Computed values

crystal & space group & functional & lowest zone-center optical phonon frequency (negative if imaginary) [cm^-1] \\
\hline
In5GaAs2Bi4 & C2 & DFT (r2SCAN) & 27.39 \\